{"formula": "interface of ZnSe with Zn₀.₆₈₇₅Cd₀.₃₁₂₅S₀.₃₇₅Se₀.₆₂₅, (001) orientation, at the in-plane lattice constant of ZnSe", "xc": "HSE06 + SOC", "CBO (Zn₀.₆₈₇₅Cd₀.₃₁₂₅S₀.₃₇₅Se₀.₆₂₅ − ZnSe) [eV]": -0.314, "VBO (ZnSe − Zn₀.₆₈₇₅Cd₀.₃₁₂₅S₀.₃₇₅Se₀.₆₂₅) [eV]": 0.145, "theoretical band gap of ZnSe [eV]": 2.323, "theoretical band gap of Zn₀.₆₈₇₅Cd₀.₃₁₂₅S₀.₃₇₅Se₀.₆₂₅ [eV]": 2.154}
{"formula": "interface of Ga₀.₃₇₅Al₀.₆₂₅As with AlP₀.₆₂₅As₀.₃₇₅, (001) orientation, at the in-plane lattice constant of AlAs₀.₆₈₇₅P₀.₃₁₂₅", "xc": "HSE06 + SOC", "CBO (AlP0.625As0.375 − Ga0.375Al0.625As) [eV]": -0.408, "VBO (Ga0.375Al0.625As − AlP0.625As0.375) [eV]": 0.515, "theoretical band gap of Ga0.375Al0.625As [eV]": 1.875, "theoretical band gap of AlP0.625As0.375 [eV]": 1.981}